CaMgSnO4 (space group Imma); r²SCAN; vibrational entropy (50 K): 6.3 J/(mol K); vibrational entropy (100 K): 25.9 J/(mol K); vibrational entropy (200 K): 78.4 J/(mol K); vibrational entropy (298 K): 127.4 J/(mol K); vibrational entropy (600 K): 233.1 J/(mol K); vibrational entropy (1000 K): 318.5 J/(mol K)
CrB-type YSi; r²SCAN; vibrational entropy (50 K): 3.0 J/(mol K); vibrational entropy (100 K): 14.8 J/(mol K); vibrational entropy (200 K): 38.4 J/(mol K); vibrational entropy (298 K): 55.8 J/(mol K); vibrational entropy (600 K): 89.0 J/(mol K); vibrational entropy (1000 K): 114.0 J/(mol K)